First-principles data

Calculations on Na2Rh2US6 (C2/m, #12) with r²SCAN shifted to the HSE06 gap yield a calculated offset of the absorption onset above the band gap of 0.07 eV, a direct-transition absorption onset at α = 10 × 10⁴ cm⁻¹ of 2.37 eV, a linear absorption coefficient (direct transitions, 589 nm) of 2.4 per μm and an ideal solar cell efficiency for a 0.5 μm thick absorber with direct absorption only of 24.5 %.

Calculations on K2CaCeTe4 (P2/m, #10) with r²SCAN+rVV10 shifted to the HSE06 gap yield a calculated offset of the absorption onset above the band gap of 0.49 eV, a direct-transition absorption onset at α = 10 × 10⁴ cm⁻¹ of 2.02 eV, a linear absorption coefficient (direct transitions, 589 nm) of 13 per μm and an ideal solar cell efficiency for a 0.5 μm thick absorber with direct absorption only of 19.4 %.

With r²SCAN+rVV10 shifted to the HSE06 gap, we obtain for AuSbSe3 (C2/m) a calculated offset of the absorption onset above the band gap of 0.26 eV, a direct-transition absorption onset at α = 10 × 10⁴ cm⁻¹ of 0.85 eV, a linear absorption coefficient (direct transitions, 589 nm) of 33 per μm and an ideal solar cell efficiency for a 0.5 μm thick absorber with direct absorption only of 12.9 %.

Calculations on EuGeN2 (I-42d, #122) with r²SCAN shifted to the HSE06 gap yield a calculated offset of the absorption onset above the band gap of 0.40 eV, a direct-transition absorption onset at α = 10 × 10⁴ cm⁻¹ of 2.73 eV, a linear absorption coefficient (direct transitions, 589 nm) of 0.00 per μm and an ideal solar cell efficiency for a 0.5 μm thick absorber with direct absorption only of 8.5 %.

With r²SCAN shifted to the HSE06 gap, we obtain for Cu2HgGeTeS3 (Cm, #8) a calculated offset of the absorption onset above the band gap of 0.03 eV, a direct-transition absorption onset at α = 10 × 10⁴ cm⁻¹ of 1.82 eV, a linear absorption coefficient (direct transitions, 589 nm) of 13 per μm and an ideal solar cell efficiency for a 0.5 μm thick absorber with direct absorption only of 26.7 %.

Calculations on Ba2CaBi2 (Ibam, #72) with r²SCAN shifted to the HSE06 gap + spin-orbit coupling yield a calculated offset of the absorption onset above the band gap of 0.11 eV, a direct-transition absorption onset at α = 10 × 10⁴ cm⁻¹ of 1.77 eV, a linear absorption coefficient (direct transitions, 589 nm) of 27 per μm and an ideal solar cell efficiency for a 0.5 μm thick absorber with direct absorption only of 23.7 %.

Calculations on C32H22O2 (P-1, #2) with r²SCAN+rVV10 shifted to the HSE06 gap yield a calculated offset of the absorption onset above the band gap of 0.04 eV and a direct-transition absorption onset at α = 10 × 10⁴ cm⁻¹ of 2.39 eV.

Calculations on NaPdBr4 (P21/c, #14) with r²SCAN+rVV10 shifted to the HSE06 gap yield a calculated offset of the absorption onset above the band gap of 0.04 eV, a direct-transition absorption onset at α = 10 × 10⁴ cm⁻¹ of 1.64 eV, a linear absorption coefficient (direct transitions, 589 nm) of 6.6 per μm and an ideal solar cell efficiency for a 0.5 μm thick absorber with direct absorption only of 30.6 %.

Calculations on Ca2NiCoN2 (Pmmm, #47) with r²SCAN shifted to the HSE06 gap yield a calculated offset of the absorption onset above the band gap of 0.04 eV, a direct-transition absorption onset at α = 10 × 10⁴ cm⁻¹ of 1.05 eV, a linear absorption coefficient (direct transitions, 589 nm) of 36 per μm and an ideal solar cell efficiency for a 0.5 μm thick absorber with direct absorption only of 24.3 %.

With r²SCAN+U shifted to the HSE06 gap, we obtain for Cu2NiSnO4 (P2/m, #10) a calculated offset of the absorption onset above the band gap of 1.17 eV, a direct-transition absorption onset at α = 10 × 10⁴ cm⁻¹ of 3.92 eV, a linear absorption coefficient (direct transitions, 589 nm) of 0.00 per μm and an ideal solar cell efficiency for a 0.5 μm thick absorber with direct absorption only of 3.4 %.

With r²SCAN+rVV10 shifted to the HSE06 gap, we obtain for Rb2GeTeSe2 (C2/m, #12) a calculated offset of the absorption onset above the band gap of 0.48 eV, a direct-transition absorption onset at α = 10 × 10⁴ cm⁻¹ of 3.12 eV, a linear absorption coefficient (direct transitions, 589 nm) of 0.00 per μm and an ideal solar cell efficiency for a 0.5 μm thick absorber with direct absorption only of 11.7 %.

With r²SCAN shifted to the HSE06 gap + spin-orbit coupling, we obtain for yttrium(III) telluride (Y2Te3) (P-1, #2) a calculated offset of the absorption onset above the band gap of 0.83 eV, a direct-transition absorption onset at α = 10 × 10⁴ cm⁻¹ of 2.28 eV, a linear absorption coefficient (direct transitions, 589 nm) of 5.8 per μm and an ideal solar cell efficiency for a 0.5 μm thick absorber with direct absorption only of 12.5 %.

With r²SCAN+rVV10 shifted to the HSE06 gap, we obtain for Tl3UGe2Te6 (C2/m, #12) a calculated offset of the absorption onset above the band gap of 0.34 eV, a direct-transition absorption onset at α = 10 × 10⁴ cm⁻¹ of 1.01 eV, a linear absorption coefficient (direct transitions, 589 nm) of 26 per μm and an ideal solar cell efficiency for a 0.5 μm thick absorber with direct absorption only of 13.2 %.

With r²SCAN shifted to the HSE06 gap, we obtain for AgPd(SO4)2 (P-1, #2) a calculated offset of the absorption onset above the band gap of 0.15 eV, a direct-transition absorption onset at α = 10 × 10⁴ cm⁻¹ of 2.73 eV, a linear absorption coefficient (direct transitions, 589 nm) of 0.00 per μm and an ideal solar cell efficiency for a 0.5 μm thick absorber with direct absorption only of 13.6 %.

With r²SCAN shifted to the HSE06 gap, we obtain for CuGa5Se8 (P-42m, #111) a calculated offset of the absorption onset above the band gap of 0.19 eV, a direct-transition absorption onset at α = 10 × 10⁴ cm⁻¹ of 2.82 eV, a linear absorption coefficient (direct transitions, 589 nm) of 3.9 per μm and an ideal solar cell efficiency for a 0.5 μm thick absorber with direct absorption only of 25.0 %.

Calculations on NaLiRuO3 (C2/m) with r²SCAN shifted to the HSE06 gap yield a calculated offset of the absorption onset above the band gap of 0.06 eV, a direct-transition absorption onset at α = 10 × 10⁴ cm⁻¹ of 2.23 eV, a linear absorption coefficient (direct transitions, 589 nm) of 0.00 per μm and an ideal solar cell efficiency for a 0.5 μm thick absorber with direct absorption only of 17.4 %.

With r²SCAN+rVV10 shifted to the HSE06 gap, we obtain for AgP10 (P-1, #2) a calculated offset of the absorption onset above the band gap of 0.23 eV, a direct-transition absorption onset at α = 10 × 10⁴ cm⁻¹ of 2.48 eV, a linear absorption coefficient (direct transitions, 589 nm) of 1.6 per μm and an ideal solar cell efficiency for a 0.5 μm thick absorber with direct absorption only of 22.1 %.

With r²SCAN shifted to the HSE06 gap, we obtain for LiCr5S8 (Cm, #8) a calculated offset of the absorption onset above the band gap of 0.17 eV, a direct-transition absorption onset at α = 10 × 10⁴ cm⁻¹ of 2.53 eV, a linear absorption coefficient (direct transitions, 589 nm) of 0.00 per μm and an ideal solar cell efficiency for a 0.5 μm thick absorber with direct absorption only of 15.7 %.

With r²SCAN shifted to the HSE06 gap, we obtain for NaPb2GaO6 (R3, #146) a calculated offset of the absorption onset above the band gap of 0.35 eV, a direct-transition absorption onset at α = 10 × 10⁴ cm⁻¹ of 2.52 eV, a linear absorption coefficient (direct transitions, 589 nm) of 3.7 per μm and an ideal solar cell efficiency for a 0.5 μm thick absorber with direct absorption only of 22.3 %.

Calculations on Th4UO10 (R-3m, #166) with r²SCAN+U shifted to the HSE06 gap yield a calculated offset of the absorption onset above the band gap of 0.01 eV, a direct-transition absorption onset at α = 10 × 10⁴ cm⁻¹ of 6.30 eV, a linear absorption coefficient (direct transitions, 589 nm) of 0.00 per μm and an ideal solar cell efficiency for a 0.5 μm thick absorber with direct absorption only of 5.8 %.

With r²SCAN shifted to the HSE06 gap, we obtain for Li2IrCuH6 (P-3m1, #164) a calculated offset of the absorption onset above the band gap of 0.63 eV, a direct-transition absorption onset at α = 10 × 10⁴ cm⁻¹ of 3.81 eV, a linear absorption coefficient (direct transitions, 589 nm) of 0.00 per μm and an ideal solar cell efficiency for a 0.5 μm thick absorber with direct absorption only of 3.6 %.

With r²SCAN+rVV10 shifted to the HSE06 gap, we obtain for C24H18Cl4Mn2N12 (P-1, #2) a calculated offset of the absorption onset above the band gap of 0.03 eV, a direct-transition absorption onset at α = 10 × 10⁴ cm⁻¹ of 4.68 eV, a linear absorption coefficient (direct transitions, 589 nm) of 0.00 per μm and an ideal solar cell efficiency for a 0.5 μm thick absorber with direct absorption only of 9.4 %.

With r²SCAN+rVV10 shifted to the HSE06 gap, we obtain for CrVS4 (C2) a calculated offset of the absorption onset above the band gap of 0.30 eV, a direct-transition absorption onset at α = 10 × 10⁴ cm⁻¹ of 1.11 eV, a linear absorption coefficient (direct transitions, 589 nm) of 30 per μm and an ideal solar cell efficiency for a 0.5 μm thick absorber with direct absorption only of 17.8 %.

Calculations on K2Hg3Te2 (C2/m, #12) with r²SCAN+rVV10 shifted to the HSE06 gap yield a calculated offset of the absorption onset above the band gap of 0.19 eV, a direct-transition absorption onset at α = 10 × 10⁴ cm⁻¹ of 1.43 eV, a linear absorption coefficient (direct transitions, 589 nm) of 20 per μm and an ideal solar cell efficiency for a 0.5 μm thick absorber with direct absorption only of 15.0 %.

Calculations on CdAl4Sb4S (R3m, #160) with r²SCAN+rVV10 shifted to the HSE06 gap yield a calculated offset of the absorption onset above the band gap of 0.42 eV, a direct-transition absorption onset at α = 10 × 10⁴ cm⁻¹ of 2.94 eV, a linear absorption coefficient (direct transitions, 589 nm) of 2.5 per μm and an ideal solar cell efficiency for a 0.5 μm thick absorber with direct absorption only of 22.2 %.

With r²SCAN shifted to the HSE06 gap + spin-orbit coupling, we obtain for BiAlO3 (I4/mcm) a calculated offset of the absorption onset above the band gap of 0.04 eV, a direct-transition absorption onset at α = 10 × 10⁴ cm⁻¹ of 3.29 eV, a linear absorption coefficient (direct transitions, 589 nm) of 0.00 per μm and an ideal solar cell efficiency for a 0.5 μm thick absorber with direct absorption only of 16.7 %.

With r²SCAN shifted to the HSE06 gap, we obtain for Na3PaGe2S6 (C2/m, #12) a calculated offset of the absorption onset above the band gap of 0.40 eV, a direct-transition absorption onset at α = 10 × 10⁴ cm⁻¹ of 3.07 eV, a linear absorption coefficient (direct transitions, 589 nm) of 0.00 per μm and an ideal solar cell efficiency for a 0.5 μm thick absorber with direct absorption only of 9.1 %.

Calculations on Cs2BiInBr6 (P21/c, #14) with r²SCAN+rVV10 shifted to the HSE06 gap yield a calculated offset of the absorption onset above the band gap of 0.08 eV, a direct-transition absorption onset at α = 10 × 10⁴ cm⁻¹ of 2.28 eV, a linear absorption coefficient (direct transitions, 589 nm) of 7.0 per μm and an ideal solar cell efficiency for a 0.5 μm thick absorber with direct absorption only of 29.3 %.

Calculations on Zn2MnSe3 (Cc, #9) with r²SCAN shifted to the HSE06 gap yield a calculated offset of the absorption onset above the band gap of 0.04 eV, a direct-transition absorption onset at α = 10 × 10⁴ cm⁻¹ of 3.52 eV, a linear absorption coefficient (direct transitions, 589 nm) of 0.00 per μm and an ideal solar cell efficiency for a 0.5 μm thick absorber with direct absorption only of 8.2 %.

With r²SCAN+rVV10 shifted to the HSE06 gap, we obtain for K4CeBi3S8 (R-3m, #166) a calculated offset of the absorption onset above the band gap of 0.17 eV, a direct-transition absorption onset at α = 10 × 10⁴ cm⁻¹ of 4.73 eV, a linear absorption coefficient (direct transitions, 589 nm) of 0.00 per μm and an ideal solar cell efficiency for a 0.5 μm thick absorber with direct absorption only of 7.2 %.

Calculations on Ba2CrUS6 (C2/m, #12) with r²SCAN shifted to the HSE06 gap yield a calculated offset of the absorption onset above the band gap of 0.37 eV, a direct-transition absorption onset at α = 10 × 10⁴ cm⁻¹ of 2.28 eV, a linear absorption coefficient (direct transitions, 589 nm) of 3.3 per μm and an ideal solar cell efficiency for a 0.5 μm thick absorber with direct absorption only of 17.8 %.

With r²SCAN shifted to the HSE06 gap, we obtain for Fe2GeS4 (Pnma) a calculated offset of the absorption onset above the band gap of 0.12 eV, a direct-transition absorption onset at α = 10 × 10⁴ cm⁻¹ of 2.62 eV, a linear absorption coefficient (direct transitions, 589 nm) of 0.10 per μm and an ideal solar cell efficiency for a 0.5 μm thick absorber with direct absorption only of 17.8 %.